DFT results

[r2SCAN+U] ZnNiO2 [R-3m]: d_NN(Ni–O) = 2.10 Å, d_NN(Zn–O) = 2.12 Å
[r2SCAN+rVV10] Cmcm Hf3AlN(001) on Fm-3m MgS(100): closest atomic contact across the interface = 2.34 Å, interfacial dipole shift = 1.02 eV
[r2SCAN+rVV10] cubic TmMg(110) deposited on hexagonal AuSn(0001): closest atomic contact across the interface = 2.63 Å
[r2SCAN] Sr5In5Si [P-6m2]: ΔH_f = -0.4 eV atom⁻¹
[r2SCAN] calcite-type scandium borate: conduction band edge slope dE_c/dT at 300 K with fixed lattice parameters = -0.20 meV/K, CBM ZPR (fixed lattice) = -270 meV, CB edge energy shift ΔE_c at 300 K excluding lattice expansion = -294 meV
[r2SCAN] Ag2CrTi2S6 [C2/m]: electron effective mass m* = 1.30 m_e
[r2SCAN+rVV10] La6Mg2ON [Fm-3m]: bulk elastic modulus = 60 GPa
[PBEsol] ordered Cs0.25Rb0.25K0.5Br [P2/m], at the lattice parameters of CsRbK2Cl4: calculated min. direct gap = 4.538 eV
[HSE06+D3(BJ)] LiAsCO [Cmcm]: average volume per atom = 17 Å³ per atom
[HSE06] Sr6SnO8 [Fm-3m]: electronic contribution to the dielectric constant = 3.19, refractive index (RI) = 1.79, refractive index anisotropy (Δn) = 0.000, sub-gap reflectivity R = 0.080, electronic contribution to the polarizability = 26.2 Å³ per formula unit
[r2SCAN+rVV10] C2H9N4O5P [P-1]: c-axis hole mass m_h,c = 2.8 m_e, valence-band hole effective mass at an angle of 15° to the reciprocal axis a* = 22 m_e
[r2SCAN] Ba4AlSn3 [Pmm2]: Ba 5p orbital occupancy per atom = 6.0, barycentre of the filled part of the Ba 5p band referenced to the Fermi energy = -14.23 eV, Al 3p orbital occupancy per atom = 2.7, barycentre of the filled part of the Al 3p band referenced to the Fermi energy = -1.54 eV, Sn 5s orbital occupancy per atom = 1.6, barycentre of the filled part of the Sn 5s band referenced to the Fermi energy = -7.08 eV